First-principles data

Calculations on CaGeO3 (I41/a) with r2SCAN meta-GGA yield a phonon contribution to the Helmholtz free energy (T = 50 K) of 71 meV/atom, a phonon contribution to the Helmholtz free energy (T = 100 K) of 70 meV/atom, a phonon contribution to the Helmholtz free energy (T = 200 K) of 62 meV/atom, a phonon contribution to the Helmholtz free energy (T = 298 K) of 48 meV/atom, a phonon contribution to the Helmholtz free energy (T = 600 K) of -32 meV/atom and a phonon contribution to the Helmholtz free energy (T = 1000 K) of -193 meV/atom.
With r2SCAN meta-GGA, we obtain for SnBeAsP (Cc) a phonon contribution to the Helmholtz free energy (T = 50 K) of 50 meV/atom, a phonon contribution to the Helmholtz free energy (T = 100 K) of 47 meV/atom, a phonon contribution to the Helmholtz free energy (T = 200 K) of 34 meV/atom, a phonon contribution to the Helmholtz free energy (T = 298 K) of 12 meV/atom, a phonon contribution to the Helmholtz free energy (T = 600 K) of -95 meV/atom and a phonon contribution to the Helmholtz free energy (T = 1000 K) of -295 meV/atom.
Calculations on Sc2OSe2 (C2/m) with r2SCAN meta-GGA yield a phonon contribution to the Helmholtz free energy (T = 50 K) of 42 meV/atom, a phonon contribution to the Helmholtz free energy (T = 100 K) of 39 meV/atom, a phonon contribution to the Helmholtz free energy (T = 200 K) of 24 meV/atom, a phonon contribution to the Helmholtz free energy (T = 298 K) of -1 meV/atom, a phonon contribution to the Helmholtz free energy (T = 600 K) of -118 meV/atom and a phonon contribution to the Helmholtz free energy (T = 1000 K) of -331 meV/atom.